Formula & Theory & Unit cell volume (Z = 2) [Å³] \\
\hline
δ-Ni3Ta & DFT-PBE & 98.96 \\